Simulation summary

r²SCAN+SOC predicts that conduction electrons in monoclinic C<sub>3</sub>H<sub>5</sub>LiO<sub>2</sub> [P2<sub>1</sub>/c, No. 14] has a thermoelectric power (TEP) at 600 K with doping of 1e+18 per cubic centimetre of -718 uV/K, a thermoelectric power (TEP) at 600 K with doping of 1e+19 per cubic centimetre of -520 uV/K, a thermoelectric power (TEP) at 600 K with doping of 1e+20 per cubic centimetre of -322 uV/K and a thermoelectric power (TEP) at 600 K with doping of 1e+21 per cubic centimetre of -133 uV/K.
r2SCAN gives MgPtCuGa [F-43m] a D(E<sub>F</sub>) with spin-orbit interaction of 0.29 per eV per atom.
r²SCAN+U gives triclinic CoFe<sub>3</sub>Mn<sub>2</sub>O<sub>24</sub>P<sub>6</sub> [P1, No. 1] a net spin moment of 0.03 μ_B/atom.
r²SCAN+rVV10 gives the Sc<sub>2</sub>O<sub>2</sub>S(0001)/TiO<sub>2</sub>(100) (P4<sub>2</sub>/mnm) interface a separation work of 0.991 J/m^2, a minimum interfacial distance of 1.85 Å and a potential step due to the interface dipole of -1.24 eV.